DFT-LDA predicts that aluminum zirconium indium carbide (AlZr4InC2) [P-6m2] has a cell volume (8 atoms) of 137.3 Å³.
GGA-PBEsol gives RbKPb2Sb2 [Cm] a cell volume of 460.5 Å³ and a number of formula units Z of 2.
HSE gives magnesium molybdenum arsenide (Mg3MoAs4) [Pmn2_1] a unit cell volume (16 atoms) of 416.9 Å³.
optB88-vdW gives rock-salt TaC [Fm-3m] a unit-cell volume (8 atoms) of 89.22 Å³.
SevenNet-0 (machine-learned potential) gives lithium niobium tungsten oxide (LiNbWO6) [R3] a volume of the unit cell (hexagonal axes) of 332.2 Å³ and a number of atoms in the cell of 27.
GGA-PBE gives TaAg3 intermetallic [Pm-3m] a volume of the conventional unit cell (4 atoms) of 72.27 Å³ and a volume per atom of 18.07 Å³.
r²SCAN+rVV10 gives C9H15F6N3O3PRe [P2_1] a volume of the unit cell of 722.0 Å³, a number of formula units Z of 2 and a volume per atom of 9.500 Å³.
r²SCAN+SOC gives Ag4AuSn intermetallic [C2] a unit cell volume of 218.3 Å³ and a number of formula units Z of 2.
mBEEF predicts that ScIrSn intermetallic [F-43m] has a volume of the conventional unit cell (12 atoms) of 251.9 Å³.
SevenNet-0 (machine-learned potential) gives tetragonal strontium zirconium oxide [I4/mcm] a unit cell volume of 287.8 Å³ and a number of atoms in the cell of 20.
HSE gives CaY2ZrO6 [R3] a unit cell volume (hexagonal axes) of 420.7 Å³ and a number of formula units Z of 3.
r²SCAN gives NiAu4Cu intermetallic [P4/mmm] a volume of the unit cell of 92.03 Å³ and a number of atoms in the cell of 6.
MACE-MPA-0 (machine-learned potential) gives Li2PtPdZn4 intermetallic [R-3m] a unit cell volume (hexagonal axes, 24 atoms) of 341.9 Å³.
GGA-PBE gives hafnium niobium molybdenum carbide (Hf2Nb2MoC5) [R-3m] a unit cell volume (hexagonal axes) of 346.7 Å³ and a number of formula units Z of 3.
r²SCAN gives Y2Fe2Ni15 [R-3m] a conventional cell volume (hexagonal axes, Z = 3) of 706.8 Å³.
r²SCAN+rVV10 predicts that SnGe2 [Pnnm] has a cell volume (Z = 2) of 138.2 Å³ and a volume per atom of 23.03 Å³.
MACE-MPA-0 (machine-learned potential) predicts that lutetium gallium aluminum oxide (LuGaAl2O6) [R3m] has a unit cell volume (hexagonal axes) of 322.3 Å³, a number of atoms in the cell of 30 and a volume per atom of 10.74 Å³.
GGA-PBEsol predicts that barium silver titanium selenide (BaAg2TiSe4) [P2/c] has a unit cell volume of 454.6 Å³ and a number of atoms in the cell of 16.
MACE-MPA-0 (machine-learned potential) predicts that magnesium aluminum titanium oxide (MgAl2TiO6) [P4/mmm] has a volume of the conventional unit cell of 95.53 Å³ and a number of atoms in the cell of 10.
GGA-PBEsol gives copper molybdenum tungsten oxide (Cu4Mo3WO14) [P1] (remark: doubtful: the cell isn't fully relaxed) a cell volume V of 268.0 Å³ and a number of formula units Z of 1.
rev-vdW-DF2 gives Nb2Sn3SSe9 [P3m1] a unit cell volume (15 atoms) of 360.6 Å³ and a volume per atom of 24.04 Å³.
rVV10 gives magnesium titanium indium nitride (MgTi4InN2) [P-6m2] a cell volume V of 118.3 Å³, a number of atoms in the cell of 8 and a volume per atom of 14.79 Å³.
PET-OMat-S (machine-learned potential) gives indium aluminum arsenide (InAl2As3) [Cmc2_1] a volume of the conventional unit cell (Z = 4) of 607.7 Å³.
r²SCAN predicts that Mn3Fe3PtCo intermetallic [P4mm] has a volume of the unit cell (8 atoms) of 107.5 Å³ and a volume per atom of 13.44 Å³.
PET-OMat-S (machine-learned potential) predicts that vanadium niobium phosphide (VNb3P4) [Pmm2] has a volume of the conventional unit cell of 124.4 Å³ and a number of formula units Z of 1.
r²SCAN+rVV10 predicts that Cu2Te [Fm-3m] has a unit cell volume (12 atoms) of 225.2 Å³.
r²SCAN+U gives Fe(BF4)F [P4/n] a unit cell volume (Z = 2) of 161.8 Å³.
r²SCAN+rVV10 gives HfNbS4 [P2/m] a volume of the conventional unit cell of 127.7 Å³, a number of formula units Z of 1 and a volume per atom of 21.29 Å³.
r²SCAN gives ScC3O6H3 [R3m] a volume of the unit cell (hexagonal axes) of 335.6 Å³ and a number of formula units Z of 3.
r²SCAN predicts that lanthanum copper molybdenum oxide (La4Cu3MoO12) [Pmmn] has a conventional cell volume (Z = 2) of 598.0 Å³ and a volume per atom of 14.95 Å³.
rVV10 predicts that Zr6SeS3 [Amm2] has a unit cell volume of 412.2 Å³ and a number of formula units Z of 2.
r²SCAN+rVV10 gives Zn2TeSe [P-4m2] a unit cell volume of 100.8 Å³, a number of atoms in the cell of 4 and a volume per atom of 25.20 Å³.